First-principles data

- Na2SnAs2S6 (space group P-3): r2SCAN+rVV10 volume of the conventional unit cell (11 atoms) 244.8 Å³
- SrCu2As2 (space group I4/mmm): DFT-PBEsol volume of the conventional unit cell (Z = 2) 184.9 Å³, volume per atom 18.49 Å³
- orthorhombic PaTaO4F2 (space group Pnma): r2SCAN+rVV10 volume of the conventional unit cell (Z = 4) 555.5 Å³
- tetragonal HfZr2WO8 (space group P-4m2): DFT-PBE volume of the conventional unit cell 132.4 Å³, number of formula units Z 1
- tetragonal AuZn2Ge (space group P4/mmm): PBEsol+D3(BJ) volume of the conventional unit cell (4 atoms) 61.31 Å³
- cubic CoNi7 (space group Fm-3m): DFT-r2SCAN volume of the conventional unit cell 338.7 Å³, number of formula units Z 4
- trigonal Be3Hg2ZnS6 (space group P3m1): DFT-HSE06 volume of the conventional unit cell (12 atoms) 224.8 Å³
- orthorhombic V11Ni (space group Immm): r2SCAN+rVV10 volume of the conventional unit cell (Z = 2) 308.4 Å³, volume per atom 12.85 Å³
- NaN3 (space group I4/mcm): DFT-r2SCAN volume of the conventional unit cell (16 atoms) 199.0 Å³
- trigonal La3FeO6 (space group P3m1): DFT-PBE volume of the conventional unit cell (Z = 1) 151.0 Å³
- NaBaHgBi (space group F-43m): DFT-PBEsol volume of the conventional unit cell 512.3 Å³, number of formula units Z 4, volume per atom 32.02 Å³
- rhombohedral Rb3K2LiSb2 (space group R-3m): PET-OMAD-S (machine-learned potential) volume of the conventional unit cell (hexagonal axes) 923.9 Å³, number of atoms in the cell 24
- orthorhombic VNi3Pd2 (space group Cmmm): DFT-r2SCAN volume of the conventional unit cell (Z = 2) 147.5 Å³
- orthorhombic Zr3Se4 (space group Cmmm): DFT-r2SCAN volume of the conventional unit cell 313.9 Å³, number of atoms in the cell 14
- hexagonal YSc5 (space group P-62m): DFT-r2SCAN volume of the conventional unit cell (6 atoms) 158.0 Å³
- cubic LaB6 (lanthanum hexaboride) (space group Pm-3m): MACE-MPA-0 (machine-learned potential) volume of the conventional unit cell 72.81 Å³, number of atoms in the cell 7
- tetragonal Li4NI (space group P4/nmm): DFT (LDA) volume of the conventional unit cell 231.4 Å³, number of atoms in the cell 12
- orthorhombic InAl5P6 (space group Pmm2): DFT-PBEsol volume of the conventional unit cell 254.3 Å³, number of formula units Z 1
- Ti2PdFeZn2In2 (space group P-4m2): DFT-PBEsol volume of the conventional unit cell 123.2 Å³, number of atoms in the cell 8
- monoclinic RbGeH2 (space group C2): DFT-HSE06 volume of the conventional unit cell 407.5 Å³, number of atoms in the cell 16, volume per atom 25.47 Å³
- Te (space group P4/mmm): rev-vdW-DF2 volume of the conventional unit cell 33.34 Å³, number of atoms in the cell 1
- hexagonal HfCl2 (hafnium(II) chloride) (space group P6_3/mmc): rev-vdW-DF2 volume of the conventional unit cell 124.3 Å³, number of formula units Z 2, volume per atom 20.72 Å³
- monoclinic Ag2MgSiS3Se (space group Cm): DFT-HSE06 volume of the conventional unit cell 362.9 Å³, number of formula units Z 2
- orthorhombic Zr2TeSe (space group Pmc2_1): optB86b-vdW volume of the conventional unit cell 180.2 Å³, number of formula units Z 2